At the r2SCAN+rVV10 level, the ZrS2/MoxW1−xS2 (x = 0.5) vdW heterojunction shows an E_bind of 15.8 meV/Å², an interlayer distance of 3.31 angstrom and an interface dipole potential step of 0.0887 eV.
At the r2SCAN+rVV10 level, the PtSe2/PtTeS vdW heterojunction shows an E_bind of 15.91 meV/Å², an interlayer distance of 3.219 angstrom and an interface dipole potential step of -0.258 eV.
At the r2SCAN+rVV10 level, the GeH/BiBrTe vdW heterojunction shows an E_bind of 8.03 meV/Å², an interlayer distance of 2.83 angstrom and an interface dipole potential step of 0.0335 eV.
According to r2SCAN+rVV10, the ZrNI/In2Se3-tet vdW heterojunction has an E_bind of 13.2 meV/Å², an interlayer distance of 3.65 angstrom and an interface dipole potential step of -0.0653 eV.